First-principles data

crystal  space group  functional  result
ordered Ga₀.₅In₀.₅N  Cm, no. 8  PBE  cell volume V 332.4 Å³; number of atoms in the cell 24
orthorhombic tungsten monophosphide  -  r²SCAN  cell volume V 116.4 Å³; number of atoms in the cell 8; volume per atom 14.55 Å³
BaGe₂SeS₄  C2, no. 5  r²SCANh  cell volume V (Z = 2) 419.4 Å³
LaMgNS  P4/mmm, no. 123  LDA  cell volume V (Z = 1) 72.95 Å³
tantalum tungsten molybdenum silicide (TaWMo₂Si₈)  Pmmm, no. 47  HSEsol  cell volume V 160.4 Å³; number of formula units Z 1; volume per atom 13.37 Å³
Sc2AlIn3Se6  Cm  MACE-MPA-0 (machine-learned potential)  cell volume V 609.1 Å³; number of atoms in the cell 24; volume per atom 25.38 Å³
Ca2ZnO3  Immm  r²SCAN+D3(BJ)-ATM  cell volume V 146.9 Å³; number of atoms in the cell 12; volume per atom 12.24 Å³
SrSiO₃ (strontium metasilicate)  P2₁/c, no. 14  r²SCAN  cell volume V (Z = 4) 293.4 Å³; volume per atom 14.67 Å³